1. CaIn₂PbBr₆ (space group R3, No. 146), +3% uniaxial strain along [0001]: SevenNet-0 (machine-learned potential) volume 38.1 Å³/atom
2. HgBeS₂ (space group I4̄2d, No. 122), point defect S_Hg: r2SCAN with HSE06 band edges transition level above valence band (+2/+1) 0.17 eV, transition level below conduction band (+2/+1) 2.33 eV, transition level above valence band (+1/0) 0.65 eV, transition level below conduction band (+1/0) 1.84 eV, transition level above valence band (0/-1) 1.73 eV, transition level below conduction band (0/-1) 0.77 eV
3. Li₂ZnSnSe₄ (space group Pc, No. 7), conduction electrons: r2SCAN with spin–orbit coupling highest power factor over relaxation time (with a coefficient of at least 100 microvolt per K, 300 K) 9.0 ×10¹⁰ W/(m K² s)
4. 2H-WS₂ (space group P6₃/mmc, No. 194), point defect Nᵢ: r2SCAN+rVV10 with HSE06 band edges transition level above valence band (0/-1) 0.67 eV, transition level below conduction band (0/-1) 0.91 eV
5. KTlVCl₄ (space group I4mm, No. 107): r2SCAN+U+rVV10 distance to the next valence band of its spin 0.00 eV
6. Tl₂CaInCl₅ (space group Cmc2₁, No. 36): r2SCAN+rVV10 mean Bader basin volume (Tl) 32.1 Å³, mean Bader basin volume (Ca) 13.2 Å³, mean Bader basin volume (In) 34.9 Å³, mean Bader basin volume (Cl) 33.6 Å³
7. SrLaNiTaO6 (space group Cm): r2SCAN+U mean Bader charge (Sr) 1.63 e, mean Bader charge (La) 2.16 e, mean Bader charge (Ni) 1.34 e, mean Bader charge (Ta) 2.95 e, mean Bader charge (O) -1.35 e
8. CsLiZnTe2 (space group I-4m2): DFT-PBEsol static permittivity 10.9
9. NaBiF6 (space group R-3): DFT-r2SCAN quadrupole coupling size (Bi) 28.7 MHz, highest NQR line (Bi) 4.79 MHz, field gradient Vzz (F) 17.7 ×10²¹ V/m², field gradient's asymmetry (F) 0.04
10. Zr2Fe2In (space group Cmmm): r2SCAN with spin–orbit coupling magnetic anisotropy constant 1.18 MJ/m³, magnetic anisotropy energy 0.34 meV per magnetic atom
11. Ba₂Cu₂VF₁₂ (space group P1̄, No. 2): r2SCAN+U electron density of states mass 29 m_e, effective density of conduction states at 300 K 3.9e+21 per cm³, distance to the next conduction band of its spin 0.05 eV, hole mass 28 m_e, hole density of states mass 19 m_e, effective density of valence states at 300 K 2e+21 per cm³
12. Ba₃Sc₄O₉ (space group R3̄, No. 148): MACE-MPA-0 (machine-learned potential) lowest optical phonon at the zone centre (negative if imaginary) 51.94 cm⁻¹
13. Ca6S5 (space group C2/m): N12 volume 24.0 Å³/atom
14. La₄Co₃In₁₆ (space group P4/mmm, No. 123): DFT-r2SCAN electrons per atom (filled shells, In 5s) 1.1, band centre from the Fermi level (filled shells, In 5s) -5.50 eV, electrons per atom (filled shells, In 5p) 1.9, band centre from the Fermi level (filled shells, In 5p) -2.83 eV
15. Mg₈Rh₂In (space group C2/m, No. 12): DFT-r2SCAN elastic constant (C11) 109 GPa, elastic constant (C12) 33.3 GPa, elastic constant (C13) 32.2 GPa, elastic constant (C22) 75.6 GPa, elastic constant (C23) 13.2 GPa, elastic constant (C33) 81.9 GPa
16. RbCoCrTe₃ (space group P2₁/m, No. 11): r2SCAN+rVV10 plasma frequency 1.69 eV, rms Fermi velocity 3.48 ×10⁵ m/s, resistivity times mean free path 68.4 ×10⁻¹⁶ Ω m², lowest plasma frequency 0.19 eV, highest plasma frequency 2.35 eV, resistivity times mean free path along best axis 33.0 ×10⁻¹⁶ Ω m²